Calculated properties

According to DFT-r2SCAN, BaMgRh [P4/nmm] has an absorptive part of the interband relative permittivity at 0.5 eV of 40, an absorptive part of the interband relative permittivity at 0.75 eV of 19, an absorptive part of the interband relative permittivity at 1 eV of 18, an absorptive part of the interband relative permittivity at 1.25 eV of 18, an absorptive part of the interband relative permittivity at 1.5 eV of 19 and an absorptive part of the interband relative permittivity at 2 eV of 18.

According to DFT-r2SCAN, Ba2Mg4ZnGa3 [P-4m2] has an absorptive part of the interband relative permittivity at 3 eV of 13 and an absorptive part of the interband relative permittivity at 5 eV of 3.6.

At the DFT-r2SCAN level, Nb5Rh6Pd [Immm] shows an absorptive part of the interband relative permittivity at 0.5 eV of 112, an absorptive part of the interband relative permittivity at 0.75 eV of 90, an absorptive part of the interband relative permittivity at 1 eV of 63, an absorptive part of the interband relative permittivity at 1.25 eV of 48, an absorptive part of the interband relative permittivity at 1.5 eV of 43 and an absorptive part of the interband relative permittivity at 2 eV of 33.

According to DFT-r2SCAN, Sc6Cu5Ge [Immm] has an absorptive part of the interband relative permittivity at 0.5 eV of 71, an absorptive part of the interband relative permittivity at 0.75 eV of 25, an absorptive part of the interband relative permittivity at 1 eV of 15, an absorptive part of the interband relative permittivity at 1.25 eV of 14, an absorptive part of the interband relative permittivity at 1.5 eV of 11 and an absorptive part of the interband relative permittivity at 2 eV of 9.9.

At the DFT-r2SCAN level, Th2Ni17-type Ti2Be17 shows an absorptive part of the interband relative permittivity at 3 eV of 13 and an absorptive part of the interband relative permittivity at 5 eV of 10.

According to DFT-r2SCAN, V5GaAl2 [I4/mmm] has an absorptive part of the interband relative permittivity at 0.5 eV of 72, an absorptive part of the interband relative permittivity at 0.75 eV of 52, an absorptive part of the interband relative permittivity at 1 eV of 36, an absorptive part of the interband relative permittivity at 1.25 eV of 32, an absorptive part of the interband relative permittivity at 1.5 eV of 29 and an absorptive part of the interband relative permittivity at 2 eV of 22.

At the r2SCAN+rVV10 level, rock-salt ScSb [Fm-3m] shows an absorptive part of the interband relative permittivity at 0.5 eV of 4.3, an absorptive part of the interband relative permittivity at 0.75 eV of 3.9, an absorptive part of the interband relative permittivity at 1 eV of 14, an absorptive part of the interband relative permittivity at 1.25 eV of 17, an absorptive part of the interband relative permittivity at 1.5 eV of 17 and an absorptive part of the interband relative permittivity at 2 eV of 16.

At the DFT-r2SCAN level, TaRhIr2 [P4/mmm] shows an absorptive part of the interband relative permittivity at 0.5 eV of 7.4, an absorptive part of the interband relative permittivity at 0.75 eV of 17, an absorptive part of the interband relative permittivity at 1 eV of 33, an absorptive part of the interband relative permittivity at 1.25 eV of 38, an absorptive part of the interband relative permittivity at 1.5 eV of 24 and an absorptive part of the interband relative permittivity at 2 eV of 29.

According to DFT-r2SCAN, MgPd3Au2 [Cmmm] has an absorptive part of the interband relative permittivity at 0.5 eV of 56, an absorptive part of the interband relative permittivity at 0.75 eV of 24, an absorptive part of the interband relative permittivity at 1 eV of 21, an absorptive part of the interband relative permittivity at 1.25 eV of 19, an absorptive part of the interband relative permittivity at 1.5 eV of 20 and an absorptive part of the interband relative permittivity at 2 eV of 16.

At the r2SCAN+rVV10 level, Nb2NiTe5 [Cmcm] shows an absorptive part of the interband relative permittivity at 3 eV of 8.9 and an absorptive part of the interband relative permittivity at 5 eV of 7.5.

At the DFT-r2SCAN level, Ta2SeS2 [P2_1/m] shows an absorptive part of the interband relative permittivity at 3 eV of 9.6 and an absorptive part of the interband relative permittivity at 5 eV of 8.8.

According to DFT-r2SCAN, Pd3Ag4Au4 [Amm2] has an absorptive part of the interband relative permittivity at 0.5 eV of 91, an absorptive part of the interband relative permittivity at 0.75 eV of 47, an absorptive part of the interband relative permittivity at 1 eV of 24, an absorptive part of the interband relative permittivity at 1.25 eV of 17, an absorptive part of the interband relative permittivity at 1.5 eV of 16 and an absorptive part of the interband relative permittivity at 2 eV of 14.

At the DFT-r2SCAN level, FeRhPtZn [F-43m] shows an absorptive part of the interband relative permittivity at 0.5 eV of 25, an absorptive part of the interband relative permittivity at 0.75 eV of 18, an absorptive part of the interband relative permittivity at 1 eV of 16, an absorptive part of the interband relative permittivity at 1.25 eV of 21, an absorptive part of the interband relative permittivity at 1.5 eV of 26 and an absorptive part of the interband relative permittivity at 2 eV of 23.

According to DFT-r2SCAN, Zr5SiBi3 [P63/mcm] has an absorptive part of the interband relative permittivity at 3 eV of 15 and an absorptive part of the interband relative permittivity at 5 eV of 13.

At the DFT-r2SCAN level, YZn5Ga2 [Immm] shows an absorptive part of the interband relative permittivity at 3 eV of 23 and an absorptive part of the interband relative permittivity at 5 eV of 6.4.

At the DFT-r2SCAN level, Cu5Al2Si [I4/mmm] shows an absorptive part of the interband relative permittivity at 0.5 eV of 41, an absorptive part of the interband relative permittivity at 0.75 eV of 35, an absorptive part of the interband relative permittivity at 1 eV of 38, an absorptive part of the interband relative permittivity at 1.25 eV of 34, an absorptive part of the interband relative permittivity at 1.5 eV of 30 and an absorptive part of the interband relative permittivity at 2 eV of 17.

At the DFT-r2SCAN level, Ca4Au5Zn2 [P2/m] shows an absorptive part of the interband relative permittivity at 3 eV of 5.3 and an absorptive part of the interband relative permittivity at 5 eV of 4.8.

At the DFT-r2SCAN level, Mg2RuZn6 [C2/m] shows an absorptive part of the interband relative permittivity at 0.5 eV of 91, an absorptive part of the interband relative permittivity at 0.75 eV of 55, an absorptive part of the interband relative permittivity at 1 eV of 44, an absorptive part of the interband relative permittivity at 1.25 eV of 36, an absorptive part of the interband relative permittivity at 1.5 eV of 31 and an absorptive part of the interband relative permittivity at 2 eV of 25.

At the DFT-r2SCAN level, Ta2RhAu [I4/mmm] shows an absorptive part of the interband relative permittivity at 0.5 eV of 35, an absorptive part of the interband relative permittivity at 0.75 eV of 34, an absorptive part of the interband relative permittivity at 1 eV of 35, an absorptive part of the interband relative permittivity at 1.25 eV of 36, an absorptive part of the interband relative permittivity at 1.5 eV of 40 and an absorptive part of the interband relative permittivity at 2 eV of 25.

At the DFT-r2SCAN level, CaPdCu4 [P-6m2] shows an absorptive part of the interband relative permittivity at 0.5 eV of 84, an absorptive part of the interband relative permittivity at 0.75 eV of 28, an absorptive part of the interband relative permittivity at 1 eV of 40, an absorptive part of the interband relative permittivity at 1.25 eV of 22, an absorptive part of the interband relative permittivity at 1.5 eV of 15 and an absorptive part of the interband relative permittivity at 2 eV of 11.

At the r2SCAN+rVV10 level, PtAu2Bi4 [Cmmm] shows an absorptive part of the interband relative permittivity at 3 eV of 13 and an absorptive part of the interband relative permittivity at 5 eV of 7.7.

At the DFT-r2SCAN level, Pd5Pt2Zn4 [C2/m] shows an absorptive part of the interband relative permittivity at 0.5 eV of 69, an absorptive part of the interband relative permittivity at 0.75 eV of 41, an absorptive part of the interband relative permittivity at 1 eV of 34, an absorptive part of the interband relative permittivity at 1.25 eV of 29, an absorptive part of the interband relative permittivity at 1.5 eV of 24 and an absorptive part of the interband relative permittivity at 2 eV of 17.

According to DFT-r2SCAN, Y3Zn2In4 [C2/m] has an absorptive part of the interband relative permittivity at 0.5 eV of 45, an absorptive part of the interband relative permittivity at 0.75 eV of 25, an absorptive part of the interband relative permittivity at 1 eV of 20, an absorptive part of the interband relative permittivity at 1.25 eV of 21, an absorptive part of the interband relative permittivity at 1.5 eV of 22 and an absorptive part of the interband relative permittivity at 2 eV of 18.

At the DFT-r2SCAN level, Ca2Cu2Ga [Immm] shows an absorptive part of the interband relative permittivity at 3 eV of 4.9 and an absorptive part of the interband relative permittivity at 5 eV of 5.0.